1. SnGe₅Si (P222₁, orthorhombic): r²SCAN total spin moment 0.00 μB per formula unit
2. Nb2S4IBr3 (Cm): r²SCAN+D4 total spin moment per formula unit 0.00 μB
3. spinel Sn3N4 (Fd-3m): r²SCAN+rVV10 total magnetic moment per formula unit 0.00 μB
4. AgCuCr₂O₄ (P-6m2, hexagonal): r²SCAN+U total magnetic moment 0.00 μB per formula unit
5. CaPd₄In₃ (Im-3m, cubic): GGA-PBE magnetic moment 0.00 μB per formula unit
6. SrCaPb₂O₆ (Pmn2₁, orthorhombic): r²SCAN magnetic moment 0.00 μB per formula unit
7. La₂VAlO₆ (P4/mmm, tetragonal): r²SCAN (remark: another spin order may be lower) magnetic moment 2.00 μB/formula unit
8. Nd2PdPb (Pm): r²SCAN (remark: 4f moments left out) magnetic moment 0.00 μB per formula unit
9. L12 TmPt₃: GGA-PBEsol (remark: other calculations of this phase find no net moment) total spin moment 1.92 μB per formula unit
10. SrBiO₂I (Cmcm, orthorhombic): r²SCAN+rVV10 total spin moment 0.00 μB/formula unit
11. Li₄NF (P4/nbm, tetragonal): HSE net moment 0.00 μB/formula unit
12. CoO (P42/mmc): RPBE+U (remark: other calculations of this phase find no net moment) net moment per formula unit 2.97 μB
13. V₂Mo₂O₁₁ (C2/m, monoclinic): r²SCAN total magnetic moment 0.00 μB/formula unit
14. MnMo2N3 (P63/mcm): r²SCAN net magnetic moment 3.2 μB per formula unit
15. TlPd2Se3 (P-3m1): GGA-PBE total moment μ_tot 0.00 μB per formula unit
16. CrRu₅Si₄ (P4/mmm, tetragonal): AM05 (remark: not the ground state) total magnetic moment 1.98 μB per formula unit